compound & space group & functional & remark & result \\
\hline
ScB3N4 & Cm & SevenNet-l3i5 (machine-learned potential) & - & cell volume (32 atoms) 272.2 Å³; volume per atom 8.508 Å³ \\
hexagonal Nb$_2$SiC & P6$_3$/mmc & SevenNet-l3i5 (machine-learned potential) & - & cell volume (8 atoms) 113.4 Å³ \\
hexagonal Ba$_3$CrN$_3$ (barium chromium nitride) & P6$_3$/m & r²SCAN & - & cell volume 328.0 Å³; number of formula units Z 2 \\
orthorhombic intermetallic Mg$_6$GaSn & Amm2 & r2SCAN+SOC & - & cell volume (16 atoms) 345.8 Å³ \\
Au4Cu3 & I4/mmm & EAM (force field) & doubtful: it relaxed to a cell whose proportions differ from the given one's by over 8% & cell volume (Z = 2) 208.3 Å³ \\
MnP-type PdSi & Pnma & GGA-PBEsol & - & cell volume 116.3 Å³; number of atoms in the cell 8 \\
Pd2AgCu & Fm-3m & GGA-PBEsol & - & cell volume (Z = 4) 230.3 Å³ \\
Zr3C2Cl2 & P-3m1 & r²SCAN & - & cell volume (14 atoms) 241.8 Å³ \\
orthorhombic intermetallic TiInSn & Cmcm & GGA-PBEsol & - & cell volume 242.5 Å³; number of formula units Z 4; volume per atom 20.21 Å³ \\
BiSCl & Pmmn & HSE06+D3 & - & cell volume 159.8 Å³; number of atoms in the cell 6; volume per atom 26.64 Å³ \\
orthorhombic YGe$_3$ (yttrium germanide) & Cmcm & HSE06 & - & cell volume 328.5 Å³; number of formula units Z 4 \\
cubic PdNi$_4$S$_8$ (palladium nickel sulfide) & F-43m & r²SCAN & - & cell volume (52 atoms) 868.2 Å³ \\
Sn2S3 & C2/m & rVV10 & - & cell volume 506.5 Å³; number of formula units Z 4 \\
orthorhombic NaInCu$_2$O$_4$ (sodium indium copper oxide) & Amm2 & GGA-PBEsol & - & cell volume 186.7 Å³; number of formula units Z 2 \\
orthorhombic NaLaHf$_2$O$_6$ (sodium lanthanum hafnium oxide) & Cmmm & MACE-MPA-0 (machine-learned potential) & - & cell volume (Z = 2) 269.9 Å³ \\
hexagonal TiFe$_2$GaC$_2$ (titanium iron gallium carbide) & P6$_3$/mmc & r²SCAN & - & cell volume (Z = 2) 126.4 Å³; volume per atom 10.53 Å³ \\
Pt3Cu & Pmmm & PW91 & - & cell volume 59.33 Å³; number of atoms in the cell 4 \\
hexagonal intermetallic Mg$_3$Au & P6$_3$/mmc & r²SCAN & - & cell volume 160.2 Å³; number of formula units Z 2 \\
BaGa2Se4 & Cccm & PET-MAD-S 1.6 (machine-learned potential) & - & cell volume (28 atoms) 821.3 Å³; volume per atom 29.33 Å³ \\
orthorhombic Hf$_3$O$_3$N$_2$ & Cmcm & r²SCAN & - & cell volume (32 atoms) 446.4 Å³ \\
orthorhombic intermetallic CrIr$_2$Zn & Cmmm & MACE-MPA-0 (machine-learned potential) & - & cell volume (8 atoms) 109.5 Å³ \\
NbMn2Co4Sb4 & P4/mmm & r²SCAN & - & cell volume 212.4 Å³; number of atoms in the cell 11; volume per atom 19.31 Å³ \\
ordered Hf$_{0.5}$Zr$_{0.5}$O$_2$ & I4$_1$/a & GGA-PBE & - & cell volume 275.3 Å³; number of atoms in the cell 24 \\
orthorhombic intermetallic Ru$_3$RhAu$_4$ & C222 & WC & - & cell volume 244.5 Å³; number of atoms in the cell 16; volume per atom 15.28 Å³ \\